Computed values

LDA gives Mg5In2Ga [I4/mcm] a unit-cell volume (Z = 4) of 670.4 Å³ and a volume per atom of 20.95 Å³.

PET-OMat-S (machine-learned potential) gives Pt3SSe3Te2 [Cm, #8] (remark: doubtful: it relaxed to a cell whose proportions differ from the given one's by over 8%) a unit cell volume (Z = 2) of 417.2 Å³.

PBE gives cesium sodium sulfide (Cs3NaS) [P6_3/mmc, #194] a unit-cell volume of 716.1 Å³ and a number of formula units Z of 2.

MACE-MPA-0 (machine-learned potential) predicts that the Cu-Ag-In compound Cu4AgIn [Cmmm, #65] has a unit-cell volume (12 atoms) of 174.9 Å³.

BEEF-vdW predicts that ordered AgGaS0.5Te1.5 [P3m1, #156] has a cell volume (8 atoms) of 236.9 Å³ and a volume per atom of 29.61 Å³.

r²SCAN predicts that silver telluride (Ag3Te2) [P4mm, #99] has a unit cell volume (5 atoms) of 125.5 Å³.

PET-OMAD-S (machine-learned potential) gives hcp Ti a conventional cell volume of 33.42 Å³ and a number of atoms in the cell of 2.

PBE gives iridium telluride (IrTe2) [Pa-3, #205] a conventional cell volume of 279.8 Å³ and a number of atoms in the cell of 12.

r²SCAN predicts that InVO4 [Pnc2] has a unit-cell volume of 136.7 Å³, a number of atoms in the cell of 12 and a volume per atom of 11.39 Å³.

PBEsol predicts that cadmium tin phosphide (CdSn5P4) [I4/m, #87] has a unit cell volume of 439.2 Å³ and a number of atoms in the cell of 20.

PBEsol gives Ca2Bi [I4/mmm] a conventional cell volume (Z = 4) of 385.3 Å³ and a volume per atom of 32.11 Å³.

PBEsol predicts that CaScTaCu2 [I-4m2] has a conventional cell volume (10 atoms) of 196.3 Å³.

HSE06 predicts that cesium lithium indium chloride (Cs2LiInCl6) [P-3m1, #164] has a cell volume V (Z = 1) of 301.5 Å³.

r2SCAN+rVV10 gives La7AcO8Te2Se2 [Amm2] a volume of the unit cell of 863.6 Å³ and a number of atoms in the cell of 40.

WC gives MgZnGa2Al2O8 [Imm2, #44] a cell volume of 282.1 Å³ and a number of formula units Z of 2.

PBE gives indium aluminum phosphide (InAl2P3) [P3m1, #156] a unit cell volume of 135.6 Å³ and a number of formula units Z of 1.

HSE06 predicts that the Ti-Pt-Cu-Ag compound Ti2Pt6Cu3Ag [Cm, #8] has a cell volume V of 346.3 Å³ and a number of atoms in the cell of 24.

SevenNet-0 (machine-learned potential) predicts that MgSbSe2Br [C2/m, #12] has a volume of the unit cell (20 atoms) of 564.5 Å³.

revPBE gives cobalt nickel silicide (CoNi2Si6) [I4/mmm, #139] a unit cell volume of 238.7 Å³ and a number of atoms in the cell of 18.

PBEsol predicts that silver indium fluoride (Ag2InF5) [Cmcm, #63] has a cell volume V of 548.3 Å³, a number of formula units Z of 4 and a volume per atom of 17.13 Å³.

HSE06 gives strontium zinc oxide (SrZn3O4) [Pm-3m, #221] a cell volume (8 atoms) of 94.85 Å³ and a volume per atom of 11.86 Å³.

r²SCAN gives Y2NO [R-3m] a unit cell volume (hexagonal axes, 12 atoms) of 170.4 Å³.

r2SCAN+U gives sodium bismuth vanadium oxide (NaBiV2O8) [C2/m, #12] a cell volume V (24 atoms) of 353.0 Å³.

Stillinger-Weber (force field) gives Cd2ZnS2Se [P3m1, #156] a unit cell volume (6 atoms) of 144.0 Å³ and a volume per atom of 24.00 Å³.

revTPSS predicts that 2H-WSe2 has a cell volume of 125.9 Å³ and a number of formula units Z of 2.

PBEsol gives Hf3TiRu2Pt2Sb4 [C2] a unit-cell volume of 485.1 Å³ and a number of formula units Z of 2.

PBEsol predicts that yttrium scandium silver germanide (YScAg2Ge2) [P3m1, #156] has a unit cell volume of 115.7 Å³ and a number of atoms in the cell of 6.

r²SCAN predicts that B2Al2P3As [Amm2, #38] has a unit cell volume (Z = 2) of 262.2 Å³.

WC gives ordered Sn0.25Si0.75 [R3m, #160] a unit cell volume (hexagonal axes, 12 atoms) of 279.8 Å³.

PBEsol predicts that Hg2TeS [Ima2, #46] has a unit cell volume of 392.2 Å³ and a number of formula units Z of 4.

PET-OMat-S+D3(BJ) (machine-learned potential) predicts that zircon-type HoVO4 has a conventional cell volume of 320.7 Å³ and a number of formula units Z of 4.

r²SCAN predicts that lanthanum actinium molybdenum nitride (LaAcMo2N6) [R3, #146] has a unit cell volume (hexagonal axes) of 404.4 Å³ and a number of formula units Z of 3.